DFT results

| formula | symmetry | functional | remark | result |
|---|---|---|---|---|
| tetragonal ScNbO4 (scandium niobium oxide) | #88 | SevenNet-0 (machine-learned potential) | - | cell volume (24 atoms) 273.3 Å³ |
| monoclinic PbCuTeO4 | #9 | r2SCAN+rVV10 | - | unit-cell volume (28 atoms) 417.2 Å³ |
| tetragonal Pb2ZrTiO6 (lead zirconium titanium oxide) | #123 | revTPSS | - | cell volume (10 atoms) 134.4 Å³ |
| hexagonal intermetallic SrAgPb | #189 | vdW-DF2 | - | unit-cell volume 288.2 Å³; number of atoms in the cell 9 |
| monoclinic intermetallic Ta5Au | #10 | EAM (force field) | doubtful: it relaxed to a cell whose proportions differ from the given one's by over 8% | unit cell volume 109.8 Å³; number of atoms in the cell 6 |
| monoclinic YPtSiGe | #12 | r²SCAN | - | unit-cell volume 602.0 Å³; number of atoms in the cell 32; volume per atom 18.81 Å³ |
| zinc-blende FeN | F-43m | GGA-PBEsol | - | unit-cell volume 72.72 Å³; number of formula units Z 4 |
| bcc Fe | #229 | GGA-PBE | - | cell volume (2 atoms) 22.92 Å³ |